Calculated properties

Sc2MgPd4Al [R-3m] | r2SCAN | absorption of a small sphere in water (400 to 700 nm): 30 μm²/μm³ | absorption of a small sphere in water (700 to 1350 nm): 4.2 μm²/μm³
Y2FeRu3 [R-3m] | r2SCAN | absorption of a small sphere in water (400 to 700 nm): 13 μm²/μm³ | absorption of a small sphere in water (700 to 1350 nm): 3.0 μm²/μm³
SrIrAl4 [Cmcm, no. 63] | r2SCAN | absorption of a small sphere in water (400 to 700 nm): 19 μm²/μm³ | absorption of a small sphere in water (700 to 1350 nm): 4.4 μm²/μm³
TiVW [P4/nmm, no. 129] | r2SCAN | absorption of a small sphere in water (400 to 700 nm): 13 μm²/μm³ | absorption of a small sphere in water (700 to 1350 nm): 4.3 μm²/μm³
TiRh2Cu [P4/mmm, no. 123] | r2SCAN | absorption of a small sphere in water (400 to 700 nm): 7.0 μm²/μm³ | absorption of a small sphere in water (700 to 1350 nm): 3.1 μm²/μm³
Sr2Pd4Sb3 [Cmce, no. 64] | r2SCAN | absorption of a small sphere in water (400 to 700 nm): 22 μm²/μm³ | absorption of a small sphere in water (700 to 1350 nm): 7.6 μm²/μm³
Ni3Zn [I4/mmm, no. 139] | r2SCAN | absorption of a small sphere in water (400 to 700 nm): 18 μm²/μm³ | absorption of a small sphere in water (700 to 1350 nm): 3.5 μm²/μm³
Sc4MgCu5 [P4/mmm] | r2SCAN | absorption of a small sphere in water (400 to 700 nm): 27 μm²/μm³ | absorption of a small sphere in water (700 to 1350 nm): 7.2 μm²/μm³
Ti4Nb3Al9 [P4/mmm, no. 123] | r2SCAN | absorption of a small sphere in water (400 to 700 nm): 15 μm²/μm³ | absorption of a small sphere in water (700 to 1350 nm): 5.2 μm²/μm³
YInSn2 [P4/mmm] | r2SCAN | absorption of a small sphere in water (400 to 700 nm): 12 μm²/μm³ | absorption of a small sphere in water (700 to 1350 nm): 2.8 μm²/μm³
Zr2PdCu3Al2 [P3m1, no. 156] | r2SCAN | absorption of a small sphere in water (400 to 700 nm): 12 μm²/μm³ | absorption of a small sphere in water (700 to 1350 nm): 6.0 μm²/μm³
Sr2Ga7Sn [P-4m2, no. 115] | r2SCAN | absorption of a small sphere in water (400 to 700 nm): 10 μm²/μm³ | absorption of a small sphere in water (700 to 1350 nm): 4.0 μm²/μm³
LaMgAu4Ga2 [R-3m, no. 166] | r2SCAN | absorption of a small sphere in water (400 to 700 nm): 19 μm²/μm³ | absorption of a small sphere in water (700 to 1350 nm): 3.1 μm²/μm³
Sc5Ru3 [P4/mmm] | r2SCAN | absorption of a small sphere in water (400 to 700 nm): 15 μm²/μm³ | absorption of a small sphere in water (700 to 1350 nm): 5.0 μm²/μm³
MgRhCu [Imma, no. 74] | r2SCAN | absorption of a small sphere in water (400 to 700 nm): 18 μm²/μm³ | absorption of a small sphere in water (700 to 1350 nm): 4.6 μm²/μm³
La2YAu2 [P4/mbm, no. 127] | r2SCAN | absorption of a small sphere in water (400 to 700 nm): 34 μm²/μm³ | absorption of a small sphere in water (700 to 1350 nm): 4.5 μm²/μm³
Hf3Rh2CuAl3 [P-62m, no. 189] | r2SCAN | absorption of a small sphere in water (400 to 700 nm): 13 μm²/μm³ | absorption of a small sphere in water (700 to 1350 nm): 3.5 μm²/μm³
La8InGa2 [Immm] | r2SCAN | absorption of a small sphere in water (400 to 700 nm): 15 μm²/μm³ | absorption of a small sphere in water (700 to 1350 nm): 3.8 μm²/μm³
Sc4NiRh2Au [R-3m, no. 166] | r2SCAN | absorption of a small sphere in water (400 to 700 nm): 23 μm²/μm³ | absorption of a small sphere in water (700 to 1350 nm): 7.8 μm²/μm³
Ta3Si [Pnma] | r2SCAN | absorption of a small sphere in water (400 to 700 nm): 11 μm²/μm³ | absorption of a small sphere in water (700 to 1350 nm): 4.3 μm²/μm³
Sc5HfIr6 [Immm, no. 71] | r2SCAN | absorption of a small sphere in water (400 to 700 nm): 20 μm²/μm³ | absorption of a small sphere in water (700 to 1350 nm): 5.2 μm²/μm³
PaOBr2 [R3m, no. 160] | r2SCAN+rVV10 | absorption of a small sphere in water (400 to 700 nm): 0.73 μm²/μm³ | absorption of a small sphere in water (700 to 1350 nm): 10 μm²/μm³
Ta2RuPt [C2/m, no. 12] | r2SCAN | absorption of a small sphere in water (400 to 700 nm): 11 μm²/μm³ | absorption of a small sphere in water (700 to 1350 nm): 4.1 μm²/μm³
MgFeIr4Ga2 [P4/mmm, no. 123] | r2SCAN | absorption of a small sphere in water (400 to 700 nm): 11 μm²/μm³ | absorption of a small sphere in water (700 to 1350 nm): 4.9 μm²/μm³
MgZn2-type HfAl2 | r2SCAN | absorption of a small sphere in water (400 to 700 nm): 10 μm²/μm³ | absorption of a small sphere in water (700 to 1350 nm): 3.9 μm²/μm³
A15 V3As [Pm-3n, no. 223] | r2SCAN | absorption of a small sphere in water (400 to 700 nm): 9.0 μm²/μm³ | absorption of a small sphere in water (700 to 1350 nm): 3.1 μm²/μm³
NiRhTe4 [C2/m, no. 12] | r2SCAN+rVV10 | absorption of a small sphere in water (400 to 700 nm): 17 μm²/μm³ | absorption of a small sphere in water (700 to 1350 nm): 4.6 μm²/μm³
CaNiPdSi2 [I-4m2, no. 119] | r2SCAN | absorption of a small sphere in water (400 to 700 nm): 26 μm²/μm³ | absorption of a small sphere in water (700 to 1350 nm): 5.9 μm²/μm³
MgZr2Pt [P4mm, no. 99] | r2SCAN | absorption of a small sphere in water (400 to 700 nm): 15 μm²/μm³ | absorption of a small sphere in water (700 to 1350 nm): 3.7 μm²/μm³
SrLaSn [P63/mmc, no. 194] | r2SCAN | absorption of a small sphere in water (400 to 700 nm): 16 μm²/μm³ | absorption of a small sphere in water (700 to 1350 nm): 7.0 μm²/μm³
Y3ScS4 [Cmmm] | r2SCAN | absorption of a small sphere in water (400 to 700 nm): 65 μm²/μm³ | absorption of a small sphere in water (700 to 1350 nm): 2.6 μm²/μm³
Hf3TiCu2 [P4mm, no. 99] | r2SCAN | absorption of a small sphere in water (400 to 700 nm): 13 μm²/μm³ | absorption of a small sphere in water (700 to 1350 nm): 4.8 μm²/μm³